Calculated properties

Calculations on ZrMnGe (#62) with r2SCAN yield a bulk modulus K of 121 GPa.

With r2SCAN, we obtain for BaAs8 (P-1) a bulk modulus K of 31 GPa.

With r2SCAN, we obtain for HfTiCu4Al2 (P4/mmm) a bulk modulus K of 148 GPa.

Calculations on Cs2KTa(O2)4 (I-42m) with r2SCAN yield a bulk modulus K of 31 GPa.

With r2SCAN, we obtain for Zn₃(HPO₄)(SeO₃)₂·H₂O (#2) a bulk modulus K of 59 GPa.

Calculations on Ti₃TaIn₂ (#123) with r2SCAN yield a bulk modulus K of 111 GPa.

With r2SCAN, we obtain for SrRhRuO₆ (#149) a bulk modulus K of 101 GPa.

Calculations on MnCr₂MoO₈ (#65) with r2SCAN+U yield a bulk modulus K of 231 GPa.